AlAuTe2 (P42/m, tetragonal) by r2SCAN+rVV10 -> second-order elastic constant C16 1.3 GPa
As2BCsRb2 (C2/c, monoclinic) by r2SCAN+rVV10 -> average QTAIM charge of Cs 0.73 e, average QTAIM charge of Rb 0.77 e, average QTAIM charge of B -0.28 e, average QTAIM charge of As -0.99 e
BaSeS2 (C2/c) by HSE06 -> calculated E_gap 1.61 eV
ZnIn2SnAs4 (I-42m) by r2SCAN+rVV10 -> average phonon frequency ⟨ω⟩ 152 cm^-1, TD derived from the average phonon frequency 293 K, widest gap in the phonon density of states 0 cm^-1, zero-point energy (ZPE) 28.4 meV/atom, mass-specific isochoric heat capacity at 298 K 0.265 kJ/(kg K)
AgNdPb (P63mc, hexagonal) by r²SCAN -> second-order elastic constant C11 124 GPa, second-order elastic constant C12 60.8 GPa, second-order elastic constant C13 37.2 GPa, second-order elastic constant C33 97.9 GPa, second-order elastic constant C44 44.9 GPa
MnO6Sr2Zr (Fm-3m, cubic) by r2SCAN+U shifted to the HSE06 gap -> lowest photon energy with direct absorption coefficient α_dir ≥ 10 μm⁻¹ 4.07 eV, optical absorption coefficient for vertical transitions at a wavelength of 589 nm 0.00 per μm, ideal solar conversion efficiency of a 0.5 micron thick PV cell without phonon-assisted absorption 0.2 %
scheelite-type strontium molybdate(VI) (I41/a, tetragonal), oxygen 1s core state, reference: IrO2, in space group 136 by r²SCAN -> VBM-referenced binding energy (BE) 527.96 eV, core-electron binding energy shift (ΔCEBE) -2.04 eV, initial-state CLS -3.54 eV, screening correction to the initial-state core-level shift 1.50 eV
V5Si (Cmmm) by r²SCAN -> formation energy -0.25 eV atom⁻¹
wurtzite aluminium nitride, (Ge_Al + Ge_Al) complex by HSE06 (remark: the host may rearrange around Ge_Al–Ge_Al(-2)) -> (0/-2) CTL above the VBM 5.08 eV, (0/-2) CTL below the CBM 0.52 eV
Ce8FeS17 (C2/m, monoclinic) by r²SCAN -> hull distance 39 meV/atom, E_coh per atom 5.26 eV atom⁻¹, crystal density 4.85 g cm⁻³
CdMgTe2 (I-42d, tetragonal), Dy_Cd, in the growth that favours it most by r2SCAN+rVV10 with HSE06 band edges -> defect formation energy E^f for a mid-gap Fermi level 0.99 eV
Mo3Nb2Ta2 (R-3m, rhombohedral) by r²SCAN -> imaginary part of the interband dielectric function at 0.5 eV 55, imaginary part of the interband dielectric function at 0.75 eV 33, imaginary part of the interband dielectric function at 1 eV 27, imaginary part of the interband dielectric function at 1.25 eV 26, imaginary part of the interband dielectric function at 1.5 eV 28, imaginary part of the interband dielectric function at 2 eV 26
C2H8Br2Si2 (Pbca, orthorhombic) by r2SCAN+rVV10 -> electron band mass 0.98 m0
tetragonal ZnSnAs2 (100) on a tetragonal ZnSnP2 (100) substrate, fit 2 by r2SCAN+rVV10 (remark: not checked against measurements) -> valence band offset (ZnSnAs2 relative to ZnSnP2) 0.39 eV, conduction band offset (ZnSnAs2 relative to ZnSnP2) -0.62 eV
BiCuP2Se6 (R-3, rhombohedral) by r2SCAN+rVV10 -> out-of-plane distance between a layer's outermost nuclei 3.57 angstrom, layer strain upon isolation from the bulk 0.0 %, bulk layer spacing d 6.74 angstrom, closest interlayer contact distance 3.77 angstrom
BaS4Tb2 (Pnma, orthorhombic), (100) surface plane, Ba-terminated, with S beneath by r2SCAN+rVV10 (remark: 4f levels left out) -> tensile surface stress τ averaged over in-plane directions -0.1 N/m
film of a-Sn0.8Al0.2O1.9 on Si3Ge by dielectric-dependent PBE0 (remark: a learned potential made the glass; this method failed its lab check) -> calculated energy gap of the insulator 3.453 eV
Ge2NiPd3 (Ibam, orthorhombic) by HSE06 -> calculated E_gap 0.00 eV
Y (0001)–TiAl-ended Ti3AlC (001) (antiperovskite structure) interface by r2SCAN+rVV10 -> work of interfacial separation per unit area 2.34 J m⁻², work of adhesion Wad (at most 2γ_metal) 2.34 J m⁻², contact angle 20 degrees, interfacial spacing d 2.58 angstrom
BaSr3 (R-3m, rhombohedral) by r²SCAN -> n(Ba 5p) per atom summed over filled states 6.0, occupied Ba 5p band centre relative to EF -14.59 eV
Fe2O6PaTl3 (P-3m1, trigonal) by r2SCAN+U -> magnitude of ms(Fe) with SOC 3.29 μB
W (110) [Im-3m]/cubic GaSb (110) by r2SCAN+rVV10 with HSE06 band edges (remark: this method failed a lab check: a barrier's change between two metals on one substrate) -> Schottky barrier height for electrons 0.19 eV, Schottky barrier height for holes 0.42 eV
β-lithium gallium oxide, (010) surface plane, LiGaO2-terminated, with LiGaO2 beneath, from the bulk band edges by HSE06 -> conduction band minimum below the vacuum level 2.85 eV
K4Br3Cl (Cmmm) by r2SCAN+rVV10 -> formation energy -2.05 eV atom⁻¹